| formula | symmetry | method | remark | result |
|---|---|---|---|---|
| Nd2Br5 | #11 | r2SCAN+rVV10 | - | cell volume (14 atoms) 428.3 Å³ |
| La4Zn2Ga | #166 | SG4 | - | unit cell volume (hexagonal axes) 574.3 Å³; number of atoms in the cell 21; volume per atom 27.35 Å³ |
| Bi2SnS5 | #11 | r2SCAN | - | unit cell volume (Z = 8) 1658 Å³ |
| RuSb | #62 | r2SCAN | - | cell volume 148.0 Å³; number of atoms in the cell 8 |
| BaAl3Sn | #107 | PBEsol | - | volume of the unit cell (10 atoms) 247.1 Å³; volume per atom 24.71 Å³ |
| RuIrSiP | #14 | r2SCAN | - | volume of the unit cell 220.6 Å³; number of atoms in the cell 16 |
| In2Al3Sb5 | Imm2 | r2SCAN | - | volume of the unit cell (20 atoms) 632.0 Å³ |
| PdMnSb | #119 | LAK | not the ground state | unit cell volume 127.9 Å³; number of atoms in the cell 6; volume per atom 21.32 Å³ |
| ZrAgGe2 | #129 | PET-OMat-S (machine-learned potential) | - | unit-cell volume (8 atoms) 147.1 Å³; volume per atom 18.38 Å³ |
| Sn2CSi5 | Cmm2 | r2SCAN | - | unit cell volume 327.0 Å³; number of formula units Z 2 |
| Ag2GaBO4 | #82 | r2SCAN+rVV10 | - | cell volume 177.8 Å³; number of formula units Z 2 |
| beta-NaS | P63/mmc | r2SCAN+rVV10 | - | volume of the conventional unit cell 171.0 Å³; number of atoms in the cell 8 |
| RuCo2Ni3Si3 | Amm2 | PBEsol | - | volume of the unit cell 201.1 Å³; number of atoms in the cell 18 |
| SnSi2Ge3N8 | Pm | PET-OMat-S+D3(BJ) (machine-learned potential) | - | unit-cell volume 173.9 Å³; number of atoms in the cell 14 |
| PtAgCuAl | #47 | PET-MAD-S 1.6 (machine-learned potential) | - | unit cell volume (4 atoms) 57.73 Å³ |
| Ti4N3 | Cmmm | r2SCAN+D3(BJ) | - | unit cell volume (Z = 2) 148.0 Å³ |
| Ag24MnP24S23 | #1 | r2SCAN | - | volume of the conventional unit cell (72 atoms) 1495 Å³ |
| CaCd2As2 | #164 | revPBE | - | unit cell volume (Z = 1) 127.4 Å³ |
| InAsAl2P4 | #156 | r2SCAN+D3(BJ) | - | cell volume V (Z = 1) 174.8 Å³ |
| 2H-SiC | P63mc | PBE | - | volume of the unit cell 42.49 Å³; number of formula units Z 2 |
| Rb2KPdCl6 | I4/m | PET-MAD-S 1.6 (machine-learned potential) | - | volume of the unit cell (20 atoms) 590.0 Å³; volume per atom 29.50 Å³ |
| Cu3Bi | I4/mmm | r2SCAN | - | cell volume V (Z = 2) 125.5 Å³; volume per atom 15.68 Å³ |
| MgNb2Pt4Zn | #166 | PET-OMat-S (machine-learned potential) | - | volume of the unit cell (hexagonal axes) 394.9 Å³; number of formula units Z 3 |
| AcSAt | R-3m | r2SCAN+rVV10 | - | unit cell volume (hexagonal axes, 18 atoms) 708.5 Å³ |